DFT results

When Nb2Co3Ni3 (space group C222, No. 21) is calculated with MACE-MPA-0 (machine-learned potential), the shear sound speed (polycrystalline) is 3.382 km s⁻¹ and the Debye temperature (elastic) is 485.2 K. When Pd9Mg2Zn (space group P-3m1, No. 164) is calculated with PET-MAD-S 1.6 (machine-learned potential), the shear sound speed (polycrystalline) is 1.950 km s⁻¹ and the Debye temperature (elastic) is 265.9 K. When Ni2CuAl (space group Pmmm, No. 47) is calculated with r2SCAN meta-GGA, the shear sound speed (polycrystalline) is 2.997 km s⁻¹ and the Debye temperature (elastic) is 446.5 K. When AlB2P2As (space group I-4m2, No. 119) is calculated with DFT (PBEsol), the shear sound speed (polycrystalline) is 5.079 km s⁻¹ and the Debye temperature (elastic) is 678.1 K. We ran DFT (PBEsol) on CsKCd2AsP (space group C2/m, No. 12) and found that its shear sound speed (polycrystalline) is 2.036 km s⁻¹ and its Debye temperature (elastic) is 215.3 K. When Sr2Sb2O5 (space group C2/m) is calculated with DFT-LDA (remark: doubtful: it relaxed to a cell whose proportions differ from the given one's by over 8%), the shear sound speed (polycrystalline) is 2.003 km s⁻¹ and the Debye temperature (elastic) is 263.9 K. We ran DFT (PBEsol) on Cu2BeSiS3Se (space group Cm, No. 8) and found that its shear sound speed (polycrystalline) is 3.140 km s⁻¹ and its Debye temperature (elastic) is 406.6 K. When Cu3ScIn2O6 (space group C2/m, No. 12) is calculated with DFT-LDA, the shear sound speed (polycrystalline) is 2.536 km s⁻¹ and the Debye temperature (elastic) is 363.8 K. We ran DFT (PBEsol) on ScMn2Al4 (space group I4/mmm) (on the lattice of ScMn2Ga4) and found that its shear sound speed (polycrystalline) is 4.273 km s⁻¹ and its Debye temperature (elastic) is 580.1 K. We ran DFT (PBEsol) on Sc2NbSbO8 (space group Cmmm, No. 65) and found that its shear sound speed (polycrystalline) is 4.253 km s⁻¹ and its Debye temperature (elastic) is 620.1 K. We ran CAM-B3LYP on RbKLaYO4 (space group P2/m, No. 10) and found that its shear sound speed (polycrystalline) is 3.048 km s⁻¹ and its Debye temperature (elastic) is 385.2 K. We ran Hartree-Fock on Cs3KAg2Sb2 (space group Pm, No. 6) and found that its shear sound speed (polycrystalline) is 1.054 km s⁻¹ and its Debye temperature (elastic) is 96.55 K. We ran r2SCAN meta-GGA on PtRh2Zn (space group Cmmm) and found that its shear sound speed (polycrystalline) is 2.642 km s⁻¹ and its Debye temperature (elastic) is 365.2 K. We ran DFT (PBEsol) on NpSbS (space group P4/nmm) and found that its shear sound speed (polycrystalline) is 2.388 km s⁻¹ and its Debye temperature (elastic) is 280.5 K. We ran MACE-MPA-0 (machine-learned potential) on TaNb4Mo (space group Cmmm, No. 65) and found that its shear sound speed (polycrystalline) is 1.752 km s⁻¹ and its Debye temperature (elastic) is 226.9 K. When Cs2K2Cd4AsP3 (space group Cm) is calculated with PET-MAD-S 1.6 (machine-learned potential), the shear sound speed (polycrystalline) is 2.214 km s⁻¹ and the Debye temperature (elastic) is 233.1 K. We ran SevenNet-0 (machine-learned potential) on Gd3YO4F4 (space group Cm, No. 8) and found that its shear sound speed (polycrystalline) is 2.786 km s⁻¹ and its Debye temperature (elastic) is 384.3 K. We ran MACE-MPA-0 (machine-learned potential) on TaV2Ir3Rh3Zn3 (space group Imm2, No. 44) and found that its shear sound speed (polycrystalline) is 2.557 km s⁻¹ and its Debye temperature (elastic) is 352.7 K. We ran PET-OMat-S (machine-learned potential) on Cr3PtAu4 (space group Cmmm, No. 65) (remark: not the ground state) and found that its shear sound speed (polycrystalline) is 1.758 km s⁻¹ and its Debye temperature (elastic) is 230.2 K. When Sr2CoPt3Si4 (space group P-4m2, No. 115) is calculated with r2SCAN meta-GGA, the shear sound speed (polycrystalline) is 2.422 km s⁻¹ and the Debye temperature (elastic) is 308.3 K. We ran DFT (PBEsol) on MnCoZn4 (space group P4/mmm, No. 123) and found that its shear sound speed (polycrystalline) is 2.504 km s⁻¹ and its Debye temperature (elastic) is 359.1 K. We ran MACE-MPA-0+D3(BJ) (machine-learned potential) on RbCdIrBrCl5 (space group P1) and found that its shear sound speed (polycrystalline) is 1.352 km s⁻¹ and its Debye temperature (elastic) is 144.7 K. We ran DFT (PBEsol) on CsRb2KAu2Bi2 (space group Pm, No. 6) and found that its shear sound speed (polycrystalline) is 0.965 km s⁻¹ and its Debye temperature (elastic) is 95.54 K. When CdHg3Zn2Se6 (space group Cm, No. 8) is calculated with DFT (PBEsol), the shear sound speed (polycrystalline) is 1.583 km s⁻¹ and the Debye temperature (elastic) is 177.9 K.